Crystal, Space group, Theory, Result, lab value
PbYBiSe4, P2/m, r²SCAN+rVV10, minimum optical vibrational frequency -20 cm^-1; highest Γ-point phonon frequency including LO–TO splitting 204 cm^-1, -
alpha-Ti3SiC2, -, DFT (r2SCAN), minimum optical vibrational frequency 92 cm^-1; maximum phonon frequency ω_max at the Gamma point (no NAC) 684 cm^-1; root-mean-square vibrational frequency 408 cm^-1, "highest zone-centre phonon 673 cm⁻¹ (highest Raman-active mode, A1g, Raman spectroscopy)"
Be(N3)Cl, C2/m, r²SCAN+rVV10, minimum optical vibrational frequency 63 cm^-1; highest Γ-point phonon frequency including LO–TO splitting 2310 cm^-1; total hyperbolic bandwidth 362 cm^-1; ω_min of the polar optical modes 555 cm^-1, -
CsHfIO6, P4122, r²SCAN+rVV10, minimum optical vibrational frequency 25 cm^-1; highest Γ-point phonon frequency including LO–TO splitting 916 cm^-1, -
AlTaO4, C2/m, r²SCAN+rVV10, minimum optical vibrational frequency 97 cm^-1; highest Γ-point phonon frequency including LO–TO splitting 1060 cm^-1; total hyperbolic bandwidth 597 cm^-1; ω_min of the polar optical modes 207 cm^-1, -
RbBa2LuS4, Cmmm, r²SCAN+rVV10, minimum optical vibrational frequency 60 cm^-1; maximum phonon frequency ω_max 282 cm^-1, -
demicheleite-(I) (BiSI), -, r²SCAN+rVV10, minimum optical vibrational frequency 27 cm^-1; highest Γ-point phonon frequency including LO–TO splitting 300 cm^-1, -
TlLuTe2, R-3m, r²SCAN+rVV10, minimum optical vibrational frequency 43 cm^-1; highest Γ-point phonon frequency including LO–TO splitting 159 cm^-1; in-phase vibration frequency of Tl and its periodic replicas 47 cm^-1, -
Ba2SrBr6, I4/mmm, r²SCAN+rVV10, minimum optical vibrational frequency 36 cm^-1; maximum phonon frequency ω_max 159 cm^-1, -
KNbB2O6, Cm, r²SCAN+rVV10, minimum optical vibrational frequency 40 cm^-1; highest Γ-point phonon frequency including LO–TO splitting 1509 cm^-1; total hyperbolic bandwidth 796 cm^-1, -
TlIn5S8, C2/m, r²SCAN+rVV10, minimum optical vibrational frequency -21 cm^-1; highest Γ-point phonon frequency including LO–TO splitting 365 cm^-1, -
Ba2CaCl6, Immm, r²SCAN+rVV10, minimum optical vibrational frequency 63 cm^-1; maximum phonon frequency ω_max 241 cm^-1, -
Rb2PdSe2, Immm, r²SCAN+rVV10, minimum optical vibrational frequency 55 cm^-1; highest Γ-point phonon frequency including LO–TO splitting 244 cm^-1, -
body-centered tetragonal BN, -, r²SCAN+D4, minimum optical vibrational frequency 249 cm^-1; highest Γ-point phonon frequency including LO–TO splitting 1399 cm^-1; total hyperbolic bandwidth 362 cm^-1, -
Rb3BiBr6, P4_2/m, r²SCAN+rVV10, minimum optical vibrational frequency 11 cm^-1; maximum phonon frequency ω_max 173 cm^-1, -
HgTaVO6, Cm, r²SCAN+D4, minimum optical vibrational frequency 29 cm^-1; highest Γ-point phonon frequency including LO–TO splitting 973 cm^-1; total hyperbolic bandwidth 663 cm^-1; ω_min of the polar optical modes 29 cm^-1, -
Cs2SrCl4, I-42d, r²SCAN+rVV10, minimum optical vibrational frequency -47 cm^-1; maximum phonon frequency ω_max 217 cm^-1, -
TlOCN, Ima2, r²SCAN+rVV10, minimum optical vibrational frequency -37 cm^-1; highest Γ-point phonon frequency including LO–TO splitting 2220 cm^-1, -
Ca2ReO5(CN), P1, r²SCAN+rVV10, minimum optical vibrational frequency 101 cm^-1; highest Γ-point phonon frequency including LO–TO splitting 2147 cm^-1; total hyperbolic bandwidth 383 cm^-1; ω_min of the polar optical modes 101 cm^-1, -
BaNb2O6, C2/m, r²SCAN+rVV10, minimum optical vibrational frequency 55 cm^-1; highest Γ-point phonon frequency including LO–TO splitting 916 cm^-1; total hyperbolic bandwidth 663 cm^-1, -
6R-PbI2, R-3m, r²SCAN+rVV10, minimum optical vibrational frequency 60 cm^-1; maximum phonon frequency ω_max 125 cm^-1, -
NaAlSe2, I4/mcm, r²SCAN+rVV10, minimum optical vibrational frequency 75 cm^-1; highest Γ-point phonon frequency including LO–TO splitting 413 cm^-1; total hyperbolic bandwidth 99 cm^-1, -
Ta3O7F, Cmmm, r²SCAN+rVV10, minimum optical vibrational frequency -50 cm^-1; highest Γ-point phonon frequency including LO–TO splitting 971 cm^-1, -
Bi2GeSe4, R-3m, r²SCAN+rVV10, minimum optical vibrational frequency 12 cm^-1; highest Γ-point phonon frequency including LO–TO splitting 187 cm^-1, -
ordered SrI0.5Cl1.5, Pn-3m, r²SCAN+rVV10, minimum optical vibrational frequency -37 cm^-1; maximum phonon frequency ω_max 205 cm^-1, -
Cs2Ni3Se4, Fmmm, r²SCAN+rVV10, minimum optical vibrational frequency 58 cm^-1; highest Γ-point phonon frequency including LO–TO splitting 302 cm^-1, -
Li3BiSe2Br2, P3m1, r²SCAN+D4, minimum optical vibrational frequency 21 cm^-1; highest Γ-point phonon frequency including LO–TO splitting 398 cm^-1; total hyperbolic bandwidth 114 cm^-1; ω_min of the polar optical modes 21 cm^-1, -
CsCuZnS2, I-4m2, r²SCAN+rVV10, minimum optical vibrational frequency 57 cm^-1; highest Γ-point phonon frequency including LO–TO splitting 295 cm^-1; in-phase vibration frequency of Cu and its periodic replicas 98 cm^-1, -
K2MgF4, I4/mmm, DFT (r2SCAN), minimum optical vibrational frequency 117 cm^-1; negative-permittivity bandwidth in the 30–330 cm⁻¹ range 18 cm^-1, -
monoclinic InGaO3, -, r²SCAN+rVV10, minimum optical vibrational frequency 70 cm^-1; highest Γ-point phonon frequency including LO–TO splitting 782 cm^-1; total hyperbolic bandwidth 427 cm^-1, -
MgNbC2O5, C2/m, r²SCAN+rVV10, minimum optical vibrational frequency 22 cm^-1; highest Γ-point phonon frequency including LO–TO splitting 1854 cm^-1; total hyperbolic bandwidth 739 cm^-1; ω_min of the polar optical modes 70 cm^-1, -
hexagonal HgO, P3_121, r²SCAN+rVV10, minimum optical vibrational frequency 41 cm^-1; highest Γ-point phonon frequency including LO–TO splitting 641 cm^-1; total hyperbolic bandwidth 157 cm^-1, -